Computed values

Within r2SCAN, Y3Au4Al7 (C2/m) is found to have an imaginary part of the interband dielectric function at 3 eV of 13 and an imaginary part of the interband dielectric function at 5 eV of 8.2.

Within r2SCAN, NiAu3As8 (R-3) is found to have an imaginary part of the interband dielectric function at 3 eV of 21 and an imaginary part of the interband dielectric function at 5 eV of 6.9.

La2Pd2Sn (P4/mbm) was studied in r2SCAN, where its imaginary part of the interband dielectric function at 3 eV equals 14 and its imaginary part of the interband dielectric function at 5 eV equals 8.0.

Ca12MgAg6 (Im-3) was studied in r2SCAN, where its imaginary part of the interband dielectric function at 3 eV equals 2.8 and its imaginary part of the interband dielectric function at 5 eV equals 2.7.

KSbO3-type La3Ir3O11 was studied in r2SCAN, where its imaginary part of the interband dielectric function at 3 eV equals 2.0 and its imaginary part of the interband dielectric function at 5 eV equals 2.9.

Within r2SCAN, LaRh2Sb (Pnma) is found to have an imaginary part of the interband dielectric function at 0.5 eV of 42, an imaginary part of the interband dielectric function at 0.75 eV of 32, an imaginary part of the interband dielectric function at 1 eV of 30, an imaginary part of the interband dielectric function at 1.25 eV of 24, an imaginary part of the interband dielectric function at 1.5 eV of 26 and an imaginary part of the interband dielectric function at 2 eV of 18.

BiCoRhO6 (P312) was studied in r2SCAN+U, where its imaginary part of the interband dielectric function at 3 eV equals 4.2 and its imaginary part of the interband dielectric function at 5 eV equals 7.7.

HfZrAu2Ge4 (P4mm) was studied in r2SCAN, where its imaginary part of the interband dielectric function at 0.5 eV equals 51, its imaginary part of the interband dielectric function at 0.75 eV equals 52, its imaginary part of the interband dielectric function at 1 eV equals 49, its imaginary part of the interband dielectric function at 1.25 eV equals 39, its imaginary part of the interband dielectric function at 1.5 eV equals 30 and its imaginary part of the interband dielectric function at 2 eV equals 24.

InSb2Te4 (Cmcm) was studied in r2SCAN+rVV10, where its imaginary part of the interband dielectric function at 0.5 eV equals 41, its imaginary part of the interband dielectric function at 0.75 eV equals 45, its imaginary part of the interband dielectric function at 1 eV equals 40, its imaginary part of the interband dielectric function at 1.25 eV equals 41, its imaginary part of the interband dielectric function at 1.5 eV equals 38 and its imaginary part of the interband dielectric function at 2 eV equals 37.

Within r2SCAN, Sc2AlGe2 (Immm) is found to have an imaginary part of the interband dielectric function at 3 eV of 15 and an imaginary part of the interband dielectric function at 5 eV of 9.7.

HfGa2 (I41/amd) was studied in r2SCAN, where its imaginary part of the interband dielectric function at 0.5 eV equals 59, its imaginary part of the interband dielectric function at 0.75 eV equals 42, its imaginary part of the interband dielectric function at 1 eV equals 35, its imaginary part of the interband dielectric function at 1.25 eV equals 28, its imaginary part of the interband dielectric function at 1.5 eV equals 28 and its imaginary part of the interband dielectric function at 2 eV equals 24.

Y3ZnS2 (Immm) was studied in r2SCAN, where its imaginary part of the interband dielectric function at 3 eV equals 6.4 and its imaginary part of the interband dielectric function at 5 eV equals 5.0.

Within r2SCAN, Ru5GeSi4 (P4/mmm) is found to have an imaginary part of the interband dielectric function at 3 eV of 18 and an imaginary part of the interband dielectric function at 5 eV of 6.5.

Within r2SCAN, BaCu3Zn2 (P6/mmm) is found to have an imaginary part of the interband dielectric function at 0.5 eV of 45, an imaginary part of the interband dielectric function at 0.75 eV of 35, an imaginary part of the interband dielectric function at 1 eV of 36, an imaginary part of the interband dielectric function at 1.25 eV of 29, an imaginary part of the interband dielectric function at 1.5 eV of 21 and an imaginary part of the interband dielectric function at 2 eV of 8.1.

Within r2SCAN, L12 Ni3Pd (Pm-3m) is found to have an imaginary part of the interband dielectric function at 3 eV of 8.2 and an imaginary part of the interband dielectric function at 5 eV of 4.7.

Within r2SCAN, Pd7Bi2SbAs2 (I4/mmm) is found to have an imaginary part of the interband dielectric function at 3 eV of 8.1 and an imaginary part of the interband dielectric function at 5 eV of 5.7.

Mg4Pt2Zn (R-3m) was studied in r2SCAN, where its imaginary part of the interband dielectric function at 0.5 eV equals 42, its imaginary part of the interband dielectric function at 0.75 eV equals 43, its imaginary part of the interband dielectric function at 1 eV equals 56, its imaginary part of the interband dielectric function at 1.25 eV equals 36, its imaginary part of the interband dielectric function at 1.5 eV equals 36 and its imaginary part of the interband dielectric function at 2 eV equals 15.

Within r2SCAN, Sr2Ca2Mg (I4/mmm) is found to have an imaginary part of the interband dielectric function at 3 eV of 3.9 and an imaginary part of the interband dielectric function at 5 eV of 1.9.

Within r2SCAN, AgGa5 (Cmmm) is found to have an imaginary part of the interband dielectric function at 3 eV of 6.5 and an imaginary part of the interband dielectric function at 5 eV of 1.8.

UMn2Ge2 (I4/mmm) was studied in r2SCAN, where its imaginary part of the interband dielectric function at 3 eV equals 12 and its imaginary part of the interband dielectric function at 5 eV equals 11.

Within r2SCAN, Zr8Ti (I4/mmm) is found to have an imaginary part of the interband dielectric function at 3 eV of 16 and an imaginary part of the interband dielectric function at 5 eV of 7.5.

MgHfIr4Zn2 (P4/mmm) was studied in r2SCAN, where its imaginary part of the interband dielectric function at 3 eV equals 13 and its imaginary part of the interband dielectric function at 5 eV equals 10.

Pd3Au (Imm2) was studied in r2SCAN, where its imaginary part of the interband dielectric function at 0.5 eV equals 84, its imaginary part of the interband dielectric function at 0.75 eV equals 50, its imaginary part of the interband dielectric function at 1 eV equals 36, its imaginary part of the interband dielectric function at 1.25 eV equals 28, its imaginary part of the interband dielectric function at 1.5 eV equals 24 and its imaginary part of the interband dielectric function at 2 eV equals 18.

Within r2SCAN, NiAlAs (F-43m) is found to have an imaginary part of the interband dielectric function at 0.5 eV of 6.6, an imaginary part of the interband dielectric function at 0.75 eV of 6.9, an imaginary part of the interband dielectric function at 1 eV of 8.3, an imaginary part of the interband dielectric function at 1.25 eV of 10, an imaginary part of the interband dielectric function at 1.5 eV of 17 and an imaginary part of the interband dielectric function at 2 eV of 15.